Q: What does HSE06 + SOC give for HfTi2Pd4As4 in Pm?
A: The Seebeck coefficient S of the undoped material in its most conductive direction at room temperature is 10 uV/K, the Seebeck coefficient S of the undoped material in its most conductive direction at 600 K is 18 uV/K, the Seebeck coefficient S of the undoped material in its most conductive direction at 900 K is 30 uV/K, the Seebeck coeff. (intrinsic, 2nd most conductive direction, 300 K) is 0 uV/K, the Seebeck coeff. (intrinsic, 2nd most conductive direction, 600 K) is -6 uV/K and the Seebeck coeff. (intrinsic, 2nd most conductive direction, 900 K) is -3 uV/K.

Q: What does r²SCAN+rVV10 shifted to the HSE06 gap give for C8H9BO5 in No. 2?
A: The 589 nm refractive index along an indicatrix axis inclined at 48° to a is 1.51, the index of refraction at 589 nm along a principal axis tilted 36° from b is 1.86 and the n(589 nm) at 31° from c is 1.95.

Q: What does r²SCAN+U, quasi-harmonic to first order give for YMoO3 in No. 62?
A: The average linear thermal expansion coefficient at room temperature (r2SCAN+U) is 7.0 ppm/K, the r2SCAN+U mean CLTE, 300 K to 1000 K is 8.1 ppm/K, the mode-averaged Gruneisen parameter ⟨γ⟩ at room temperature calculated with r²SCAN+U is 1.40 and the product of volumetric thermal expansion coefficient and isothermal bulk modulus at room temperature (r2SCAN+U) is 3.71 MPa/K.

Task: estimate the r²SCAN+U result for NiSnTeO6 in P-31c (remark: without LO-TO splitting).
Answer: top zone-centre optical mode 762 1/cm